Calculated properties

With r2SCAN+rVV10, we obtain for Cr2Se9 in C2/c, No. 15 a formation energy of -0.22 eV atom⁻¹.
With MACE-MPA-0 (machine-learned potential), we obtain for LaAlP2O6 in R-3m, No. 166 a formation energy of -2.64 eV atom⁻¹.